DFT results

crystal, symmetry, theory, result
Mo2WMn6Pt3, C2/m, GGA-PBEsol, unit cell volume 309.2 Å³; number of atoms in the cell 24
cubic potassium metatantalate, -, HSE, conventional cell volume (Z = 1) 63.35 Å³; volume per atom 12.67 Å³
NiZr₂Hf, P4/mmm, SevenNet-0 (machine-learned potential), conventional cell volume (Z = 1) 80.14 Å³
In2AlGaN4, Pm, GGA-PBE, unit cell volume 216.4 Å³; number of formula units Z 2; volume per atom 13.52 Å³
PbNiSc, P-62m, r²SCAN, volume of the conventional unit cell (Z = 3) 166.1 Å³
In₄Se₃S₂, P2₁/m, r²SCAN+rVV10, unit-cell volume 476.3 Å³; number of formula units Z 2; volume per atom 26.46 Å³
BeCu₂SiS₄, P-42m, r²SCAN, cell volume 132.6 Å³; number of formula units Z 1; volume per atom 16.58 Å³
Sc₂NSe, P6₃/mmc, r²SCAN, volume of the unit cell (8 atoms) 122.9 Å³
Fe₂RhRuSr₂Si₄, C222, MACE-MPA-0 (machine-learned potential), unit cell volume 355.0 Å³; number of formula units Z 2; volume per atom 17.75 Å³
AlOsY, Imma, r²SCAN, unit-cell volume (Z = 4) 220.0 Å³
K2AuBr2Cl2, Cmmm, HISS+SOC, unit cell volume 450.7 Å³; number of atoms in the cell 14
NaLi4NBr2, R-3m, MS-B86bl, "conventional cell volume (hexagonal axes, 24 atoms) 414.1 Å³; volume per atom 17.25 Å³"
Ga2NP, P3m1, PET-OMAD-S (machine-learned potential), unit-cell volume 61.97 Å³; number of atoms in the cell 4
K2NiCl4, P4/mmm, PET-OMAD-S (machine-learned potential), volume of the conventional unit cell (7 atoms) 194.7 Å³
Y₃Li₂O₅, C2/m, GGA-PBEsol, volume of the unit cell 248.2 Å³; number of formula units Z 2
HfRhAg₂O₅, P2₁/m, r²SCAN, cell volume (Z = 2) 236.9 Å³; volume per atom 13.16 Å³